DFT results

With r2SCAN, we obtain for Mn<sub>3</sub>Pb in P6<sub>3</sub>/mmc a cell volume (Z = 2) of 145.5 Å³.
Calculations on orthorhombic AgF<sub>2</sub> with r2SCAN+rVV10 yield a conventional cell volume of 162.7 Å³ and a number of atoms in the cell of 12.
With SevenNet-l3i5 (machine-learned potential), we obtain for RbCuTaN2 in P-4m2 a cell volume (5 atoms) of 91.69 Å³ and a volume per atom of 18.34 Å³.
With HSE06, we obtain for KTe in P6<sub>3</sub>/mmc a volume of the unit cell of 342.0 Å³ and a number of atoms in the cell of 8.
Calculations on olivine-type Mn<sub>2</sub>Se<sub>4</sub>Si with r2SCAN+rVV10 yield a volume of the conventional unit cell of 631.1 Å³ and a number of atoms in the cell of 28.
With PBEsol, we obtain for LiAlH4 in P-43m a cell volume (6 atoms) of 64.28 Å³.
Calculations on GeIr in Pnma with r2SCAN yield a volume of the unit cell (Z = 4) of 125.3 Å³ and a volume per atom of 15.66 Å³.
Calculations on As<sub>2</sub>Ba<sub>4</sub>CdSb<sub>2</sub>Zn in Cm with PBEsol+D3(BJ) yield a unit-cell volume of 633.7 Å³ and a number of formula units Z of 2.
With vdW-DF3-opt1, we obtain for As<sub>5</sub>Ga<sub>5</sub>InSb in P3m1 a unit cell volume (12 atoms) of 297.8 Å³.
With HSEsol, we obtain for zinc-blende GaSb a cell volume (8 atoms) of 224.5 Å³.
Calculations on high-pressure clinoenstatite (MgO<sub>3</sub>Si) with rigid-ion Morse (force field) yield a unit cell volume of 441.7 Å³ and a number of formula units Z of 8.
With HSEsol, we obtain for Al<sub>2</sub>N<sub>3</sub>Sc in Imm2 a volume of the conventional unit cell of 137.6 Å³ and a number of atoms in the cell of 12.
With PBE, we obtain for BiCaMg<sub>2</sub>P in P3m1 a cell volume of 130.1 Å³, a number of atoms in the cell of 5 and a volume per atom of 26.02 Å³.
Calculations on HfMo<sub>2</sub>O<sub>8</sub> in C2/m with optB86b-vdW yield a volume of the conventional unit cell of 323.8 Å³ and a number of formula units Z of 2.
Calculations on AgGa<sub>3</sub>Sc<sub>3</sub> in C2/m with r2SCAN yield a unit cell volume (Z = 4) of 544.0 Å³.
Calculations on Cl<sub>2</sub>Cu<sub>2</sub>O<sub>4</sub>Sr<sub>3</sub> in I4/mmm with r2SCAN yield a volume of the conventional unit cell (Z = 2) of 352.0 Å³.